{"formula": "Ru2Co3Ni9Zn2", "sg": "Fmm2", "xc": "DFT-PBEsol", "remark": "another spin order may be lower", "net moment [μB/formula unit]": 4.45}